Calculated properties

We ran PET-OMAD-S (machine-learned potential) on tetragonal CaMgF<sub>4</sub> [#123] and found that its unit cell volume (Z = 1) is 69.79 Å³.
When A15 Cr<sub>3</sub>Si is calculated with GGA-PBEsol, the unit-cell volume is 88.96 Å³ and the number of atoms in the cell is 8.
We ran r2SCAN+rVV10 on monoclinic MnPt<sub>2</sub>Se<sub>6</sub> [#12] and found that its cell volume V is 380.5 Å³ and its number of formula units Z is 2.
We ran r2SCAN+rVV10 on triclinic Ag<sub>4</sub>MnO<sub>3</sub>S [#1] and found that its cell volume V is 1070 Å³ and its number of formula units Z is 8.
We ran r²SCAN on monoclinic Li<sub>7</sub>Cu<sub>5</sub>Ta<sub>4</sub>O<sub>16</sub> [#3] and found that its unit-cell volume (Z = 1) is 343.0 Å³.
We ran PET-OMAD-S (machine-learned potential) on hexagonal ordered W<sub>0.5</sub>Mo<sub>0.5</sub>N [#187] and found that its unit cell volume is 79.08 Å³ and its number of atoms in the cell is 8.
We ran GGA-PBEsol on tetragonal Ti<sub>2</sub>CrIr [#123] and found that its unit cell volume (Z = 1) is 55.51 Å³.
When Pt2Te2SeS [Pm] is calculated with GGA-PBEsol (remark: doubtful: it relaxed to a cell whose proportions differ from the given one's by over 8%), the volume of the conventional unit cell is 126.7 Å³, the number of atoms in the cell is 6 and the volume per atom is 21.12 Å³.
When monoclinic TaW<sub>2</sub>Te<sub>6</sub> [#8] is calculated with rev-vdW-DF2, the cell volume V (18 atoms) is 461.7 Å³.
When hexagonal KHg(NO<sub>3</sub>)Cl<sub>2</sub> [#194] is calculated with r2SCAN+rVV10, the unit cell volume is 303.7 Å³ and the number of atoms in the cell is 16.
When CaFe3O4 [R-3c] is calculated with PBE+U, the unit-cell volume (hexagonal axes) is 585.1 Å³ and the number of formula units Z is 6.
When trigonal MoSi<sub>3</sub>C<sub>4</sub> [#156] is calculated with PET-OMat-S (machine-learned potential), the unit cell volume is 88.43 Å³ and the number of formula units Z is 1.
We ran r²SCAN on monoclinic Ba<sub>4</sub>YBi<sub>2</sub>NbO<sub>12</sub> [#10] and found that its cell volume V is 316.4 Å³ and its number of atoms in the cell is 20.
When cubic KYPt<sub>4</sub> [#216] is calculated with r²SCAN, the unit cell volume (24 atoms) is 454.3 Å³.
When tetragonal BaPt<sub>2</sub>BAs [#107] is calculated with r2SCAN-L, the cell volume V is 203.6 Å³ and the number of atoms in the cell is 10.
We ran HSE on MgLaRu2Ge2 [P4mm] and found that its conventional cell volume (Z = 1) is 118.9 Å³.
When CuGaSe2 [I-42m] is calculated with GGA-PBEsol, the cell volume (16 atoms) is 370.8 Å³.
When Ga2Al2As2PSb [P2] is calculated with r²SCAN, the cell volume is 189.4 Å³, the number of formula units Z is 1 and the volume per atom is 23.68 Å³.
We ran GGA-PBE on WHfIr2O8 [#47] and found that its volume of the conventional unit cell is 139.5 Å³ and its number of atoms in the cell is 12.
We ran r²SCAN on DyRh3C [#221] and found that its unit-cell volume is 71.10 Å³ and its number of formula units Z is 1.
When L21 Ru<sub>2</sub>TiSi is calculated with r2SCANh, the unit cell volume is 209.8 Å³, the number of formula units Z is 4 and the volume per atom is 13.11 Å³.
When monoclinic NpTe<sub>3</sub> [#11] is calculated with r2SCAN+rVV10, the unit-cell volume (Z = 2) is 269.6 Å³.
We ran HSE on Ca2Al3O6 [P63mc] and found that its volume of the unit cell (44 atoms) is 812.7 Å³.
We ran r2SCAN+D3(BJ)-ATM on rhombohedral SrBiO<sub>3</sub> [#146] and found that its cell volume V (hexagonal axes, Z = 6) is 480.9 Å³.